| formula | symmetry | method | result |
|---|---|---|---|
| monoclinic PaCrSr2S6 | P21/c | DFT (r2SCAN) | root-mean-square displacement of protactinium atoms along a at 298 K 0.073 Å; u_rms(Pa) along b at 298 K 0.070 Å; rms thermal displacement of Pa atoms parallel to c at 298 K 0.072 Å; root-mean-square displacement of sulfur atoms along a at 298 K 0.101 Å; u_rms(S) along b at 298 K 0.099 Å; rms thermal displacement of S atoms parallel to c at 298 K 0.100 Å |
| monoclinic AlYSe3 | Pm | r²SCAN+rVV10 | root-mean-square displacement of selenium atoms along a at 298 K 0.132 Å; u_rms(Se) along b at 298 K 0.102 Å; rms thermal displacement of Se atoms parallel to c at 298 K 0.122 Å |
| tetragonal MoO2 | - | r²SCAN+U | rms thermal displacement of Mo atoms parallel to c at 298 K 0.048 Å; rms vibrational amplitude of molybdenum in a direction perpendicular to c at 298 K 0.053 Å; rms thermal displacement of O atoms parallel to c at 298 K 0.065 Å; rms vibrational amplitude of oxygen in a direction perpendicular to c at 298 K 0.072 Å |
| rhombohedral W2Ba3O9 | R-3c | DFT (r2SCAN) | rms thermal displacement of Ba atoms parallel to c at 298 K 0.127 Å; rms vibrational amplitude of barium in a direction perpendicular to c at 298 K 0.093 Å; rms thermal displacement of W atoms parallel to c at 298 K 0.102 Å; rms vibrational amplitude of tungsten in a direction perpendicular to c at 298 K 0.080 Å; rms thermal displacement of O atoms parallel to c at 298 K 0.123 Å; rms vibrational amplitude of oxygen in a direction perpendicular to c at 298 K 0.102 Å |
| tetragonal Zn2MgF6 | P42/mnm | DFT (r2SCAN) | rms thermal displacement of Mg atoms parallel to c at 298 K 0.075 Å; rms vibrational amplitude of magnesium in a direction perpendicular to c at 298 K 0.085 Å; rms thermal displacement of Zn atoms parallel to c at 298 K 0.074 Å; rms vibrational amplitude of zinc in a direction perpendicular to c at 298 K 0.087 Å; rms thermal displacement of F atoms parallel to c at 298 K 0.089 Å; rms vibrational amplitude of fluorine in a direction perpendicular to c at 298 K 0.107 Å |
| BaLu2O4 | Pnma | DFT (r2SCAN) | root-mean-square displacement of oxygen atoms along a at 298 K 0.079 Å; u_rms(O) along b at 298 K 0.074 Å; rms thermal displacement of O atoms parallel to c at 298 K 0.080 Å |
| tetragonal V2ZnO4 | I41/a | r²SCAN+U | rms thermal displacement of Zn atoms parallel to c at 298 K 0.072 Å; rms vibrational amplitude of zinc in a direction perpendicular to c at 298 K 0.073 Å; rms thermal displacement of V atoms parallel to c at 298 K 0.062 Å; rms vibrational amplitude of vanadium in a direction perpendicular to c at 298 K 0.062 Å; rms thermal displacement of O atoms parallel to c at 298 K 0.069 Å; rms vibrational amplitude of oxygen in a direction perpendicular to c at 298 K 0.070 Å |
| trigonal Li14P2O3N6 | P-3 | DFT (r2SCAN) | rms thermal displacement of Li atoms parallel to c at 298 K 0.098 Å; rms vibrational amplitude of lithium in a direction perpendicular to c at 298 K 0.101 Å; rms thermal displacement of P atoms parallel to c at 298 K 0.061 Å; rms vibrational amplitude of phosphorus in a direction perpendicular to c at 298 K 0.056 Å; rms thermal displacement of O atoms parallel to c at 298 K 0.069 Å; rms vibrational amplitude of oxygen in a direction perpendicular to c at 298 K 0.079 Å |